{"compound": "ZrSe2/HfSSe vdW heterojunction", "method": "HSE06 with r2SCAN's spin-orbit shift", "calculated band gap of HfSSe [eV]": 1.41, "calculated band gap of ZrSe2 [eV]": 1.08}
{"compound": "intermetallic LaMg4Ag2", "space_group": "P4_2/mnm", "method": "r²SCAN", "λ_dip (reflectance) [nm]": 740, "R at the reflectance dip [%]": 68}
{"compound": "rubidium zinc beryllium fluoride (Rb2Zn3BeF12)", "space_group": "R-3m", "method": "r²SCAN", "electron occupation of the 4p subshell per rubidium atom": 6.0, "centroid of the occupied Rb 4p PDOS (E_F = 0) [eV]": -7.60, "electron occupation of the 3d subshell per zinc atom": 9.7, "centroid of the occupied Zn 3d PDOS (E_F = 0) [eV]": -4.16, "electron occupation of the 2p subshell per fluorine atom": 5.7, "centroid of the occupied F 2p PDOS (E_F = 0) [eV]": -2.33}
{"compound": "Al0.41Mg0.27Hf0.18Si0.14O1.525 glass", "method": "r2SCAN+rVV10", "remark": "a learned potential made the glass", "Cahill-Pohl lower limit to the thermal conductivity at room temperature [W/m·K]": 1.2, "high-temperature minimum thermal conductivity (Cahill model) [W/m·K]": 1.4, "longitudinal sound velocity [km/s]": 6.11, "transverse sound velocity v_t [km/s]": 3.26}
{"compound": "lithium strontium uranium sulfide (LiSr2US5)", "space_group": "Cmc2_1", "method": "HSE06", "calculated E_gap [eV]": 2.04}
{"compound": "RhPd14Cu", "space_group": "Amm2", "method": "r²SCAN", "electron occupation of the 4d subshell per rhodium atom": 8.2, "centroid of the occupied Rh 4d PDOS (E_F = 0) [eV]": -2.53, "electron occupation of the 4d subshell per palladium atom": 9.3, "centroid of the occupied Pd 4d PDOS (E_F = 0) [eV]": -2.63, "electron occupation of the 3d subshell per copper atom": 9.8, "centroid of the occupied Cu 3d PDOS (E_F = 0) [eV]": -2.01}
{"compound": "nickel cobalt selenide (Ni2CoSe4)", "space_group": "C2/m", "method": "r²SCAN", "bulk modulus K [GPa]": 84}
{"compound": "Pna21 LiB3O5(100) on Pnma Na2S5(011)", "method": "r2SCAN+rVV10 with HSE06 band edges", "valence band offset (LiB3O5 relative to Na2S5) [eV]": -4.45, "conduction band offset (LiB3O5 relative to Na2S5) [eV]": 1.19}
{"compound": "Ba7O2Sb3", "space_group": "I4/mmm", "method": "r2SCAN+rVV10", "ε_1 at 633 nm": 9.1, "absorptive part ε_2 of the complex permittivity for 633 nm light": 3.4}
{"compound": "C2SiTi", "space_group": "Cm", "method": "HSE06", "calculated E_g (direct) [eV]": 2.053}
{"compound": "spinel magnesium scandium selenide", "method": "r²SCAN", "energy above the hull (EAH) [meV atom⁻¹]": 0.0, "cohesive energy [eV per atom]": 4.67, "density [g/cm^3]": 4.09}
{"compound": "Ag2MnO8SrV2", "space_group": "C2/c", "method": "r2SCAN+U", "bulk modulus K [GPa]": 58}